According to PET-MAD-S 1.6 (machine-learned potential), ZrTiNb₂Si₂ in P4mm has a volume of the conventional unit cell (6 atoms) of 104.6 Å³.